Within r2SCAN, Ce2NpN2Se2 (C2/m) is found to have a field gradient Vzz (N) of -0.65 ×10²¹ V/m², a field gradient's asymmetry (N) of 0.25, a quadrupole coupling size (N) of 0.321 MHz, a highest NQR line (N) of 0.261 MHz, a field gradient Vzz (Se) of 1.32 ×10²¹ V/m² and a field gradient's asymmetry (Se) of 0.23.
rhombohedral SrAl2O7B2 (R32) was studied in r2SCAN, where its field gradient Vzz (Sr) equals -5.76 ×10²¹ V/m², its field gradient's asymmetry (Sr) equals 0.00, its quadrupole coupling size (Sr) equals 42.5 MHz, its highest NQR line (Sr) equals 7.08 MHz, its field gradient Vzz (Al) equals -3.03 ×10²¹ V/m² and its field gradient's asymmetry (Al) equals 0.00.